compound & space group & functional & remark & total spin moment [μB per formula unit] \\
\hline
trigonal Co3Ag2Cu & P3m1 & GGA-PBE & another spin order may be lower & 4.85 \\
tetragonal Li8Mn8Ga9SbTe24 & I-4m2 & HSE06 & the magnetic order is undecided & 0.00 \\
monoclinic Ba2Hg(BO3)2 & C2/m & r2SCAN0 & - & 0.00 \\
tetragonal Mg2ZnN2 & I4/mmm & r²SCAN & - & 0.00 \\
PuPt2 & Fd-3m & PBEsol+SOC & - & 4.70 \\
monoclinic ZrBr2 & C2/m & r2SCAN+rVV10 & - & 0.00 \\
trigonal FeIr2 & P-3m1 & HSE06 & other calculations of this phase find no net moment & 3.53 \\
full-Heusler Co2FeSi & - & GGA-PBE & - & 5.49 \\
triclinic PdSe4S2I2 & P-1 & optB86b-vdW & - & 0.00 \\
PbTa2O6 & P-31m & r²SCAN & - & 0.00 \\
monoclinic Ba2Ge3SiO10 & Pc & HSE06 & - & 0.00 \\
hexagonal DyZnAsO & P63mc & HSE06 & 4f moments left out & 0.00 \\